First-principles data

GaAl7N8 (space group Cm), Ga vacancy, in the growth that favours it most / r²SCAN with HSE06 band edges / formation energy at the VBM for charge state +3 4.79 eV / formation energy at the VBM for charge state -2 11.81 eV / formation energy at the VBM for charge state -3 15.05 eV
Cu2MgSnTe4 (space group I-42m), Zn on Cu's site, in the growth that favours it most / r²SCAN+rVV10 with HSE06 band edges / formation energy at the VBM for charge state +1 -0.07 eV / formation energy at the VBM for charge state 0 0.83 eV
wurtzite GaN (space group P63mc), La on Ga's site, in the growth that favours it most / r²SCAN with HSE06 band edges / formation energy at the VBM for charge state +1 2.15 eV / formation energy at the VBM for charge state 0 2.49 eV
orthorhombic Ag2GeS3 (space group Cmc2_1), H in an interstitial position, growth conditions giving the lowest defect formation energy / r²SCAN with HSE06 band edges / formation energy at the VBM for charge state +1 0.25 eV / formation energy at the VBM for charge state 0 1.69 eV / formation energy at the VBM for charge state -1 2.71 eV
defect chalcopyrite zinc selenogallate, Ga antisite on the Zn site, growth conditions giving the lowest defect formation energy / r²SCAN with HSE06 band edges / formation energy at the VBM for charge state +1 -1.34 eV / formation energy at the VBM for charge state 0 1.06 eV / formation energy at the VBM for charge state -1 3.49 eV
monoclinic N6Sr5Ti2 (space group C2/c), Co on the Ti site, growth conditions giving the lowest defect formation energy / r²SCAN with HSE06 band edges (remark: further charges may be stable) / formation energy at the VBM for charge state +3 0.31 eV / formation energy at the VBM for charge state +2 -0.30 eV / formation energy at the VBM for charge state +1 0.15 eV / formation energy at the VBM for charge state 0 1.05 eV / formation energy at the VBM for charge state -1 2.60 eV / formation energy at the VBM for charge state -2 4.81 eV
rhombohedral Al3Cs2F12Li (space group R-3m), H in an interstitial position, growth conditions giving the lowest defect formation energy / r²SCAN with HSE06 band edges / formation energy at the VBM for charge state +1 -3.58 eV / formation energy at the VBM for charge state 0 3.65 eV / formation energy at the VBM for charge state -1 9.80 eV
YSc3O6 (space group Ia-3), Y on Sc's site, in the growth that favours it most / r²SCAN with HSE06 band edges / formation energy at the VBM for charge state 0 0.12 eV